First-principles data

orthorhombic Ir<sub>3</sub>Rh<sub>3</sub>Fe<sub>2</sub> in Pmmm was studied in r²SCAN, where its states at Fermi level with spin-orbit coupling equals 0.86 per eV per atom and its cohesive energy with spin-orbit coupling equals 5.62 eV/atom.
Within r²SCAN, tetragonal Ga<sub>2</sub>Ta<sub>3</sub> in P4/mbm is found to have a mean Bader basin volume (Ta) of 16.6 Å³ and a mean Bader basin volume (Ga) of 16.1 Å³.
monoclinic ThPbBa<sub>2</sub>O<sub>6</sub> in P2<sub>1</sub>/c was studied in r²SCAN, where its distance to the next valence band equals 0.00 eV.
cubic HfY<sub>3</sub>O in Pm-3m was studied in SevenNet-l3i5 (machine-learned potential), where its lowest optical phonon at the zone centre (negative if imaginary) equals 80.04 cm⁻¹.
monoclinic Cd<sub>3</sub>Te<sub>2</sub>Se in Cc was studied in r²SCAN, where its powder d equals 48.1 pm/V, its largest d with pump and harmonic polarised alike equals 66.3 pm/V and its Miller ratio equals 0.198 pm/V.
Within GW (G0W0 from r2SCAN), orthorhombic AgCaAsO<sub>4</sub> in Cmcm is found to have a quasiparticle weight at valence top of 0.78 and a quasiparticle weight at conduction bottom of 0.84.
Within r²SCAN, HfSi on ZnTe(001) is found to have an interface energy of 1.06 J/m².
trigonal HfSc<sub>2</sub>SrO<sub>6</sub> in P-3m1 was studied in PET-OMat-S (machine-learned potential), where its lowest optical phonon at the zone centre (negative if imaginary) equals 63.09 cm⁻¹, its mean lattice thermal conductivity at 300 K equals 3.372 W/(m K), its lattice thermal conductivity across the c axis at 300 K equals 3.949 W/(m K), its lattice thermal conductivity along the c axis at 300 K equals 2.219 W/(m K) and its mean lattice thermal conductivity at 300 K with a single isotope of each element equals 3.376 W/(m K).
monoclinic Pt<sub>5</sub>Rh<sub>5</sub>Nb<sub>2</sub> in C2/m was studied in r²SCAN, where its plasma frequency equals 3.43 eV, its rms Fermi velocity equals 2.79 ×10⁵ m/s, its resistivity times mean free path equals 13.2 ×10⁻¹⁶ Ω m², its lowest plasma frequency equals 2.98 eV, its highest plasma frequency equals 3.72 eV and its resistivity times mean free path along best axis equals 10.7 ×10⁻¹⁶ Ω m².
Within r2SCAN+U, tetragonal CoKO<sub>2</sub> in P4/nmm is found to have a magnetic moment of 0.00 μB per atom.
Within r2SCAN+rVV10, melt-quenched amorphous lanthanum hafnium silicon oxide (Hf/(La+Hf+Si) = 0.36, Si/(La+Hf+Si) = 0.18) (remark: a learned potential made the glass) is found to have a density of 6.72 g/cm³.
Within r2SCAN+U, triclinic MnCu<sub>2</sub>O<sub>5</sub> in P-1 is found to have a hole mass (at 20° from a) of 2.8 m_e, a hole mass (at 13° from [110]) of 6.7 m_e and a hole mass (at 3° from the normal to the ab plane) of 47 m_e.
trigonal W<sub>2</sub>YCsO<sub>8</sub> in P-3m1 was studied in r²SCAN, where its energy above hull equals 16 meV/atom, its cohesive energy equals 6.36 eV/atom, its density equals 4.62 g/cm³ and its formation energy with spin-orbit coupling equals -2.727 eV/atom.
Within r2SCAN+U, rhombohedral NaMgFeS<sub>3</sub>O<sub>12</sub> in R-3 is found to have an energy above hull of 0.0 meV/atom and a density of 2.81 g/cm³.
Within r2SCAN with spin–orbit coupling, free holes in monoclinic NaSbP<sub>2</sub>S<sub>6</sub> in P2<sub>1</sub> is found to have a highest power factor over relaxation time (300 K) of 5.7 ×10¹⁰ W/(m K² s), a highest power factor over relaxation time (600 K) of 10 ×10¹⁰ W/(m K² s) and a highest power factor over relaxation time (900 K) of 13 ×10¹⁰ W/(m K² s).
Fm-3m GeTe(110) on R-3m LaSb5O12(10-14) was studied in r2SCAN+rVV10 with HSE06 band edges, where its valence offset (film less substrate) equals 3.56 eV and its conduction offset (film less substrate) equals -0.86 eV.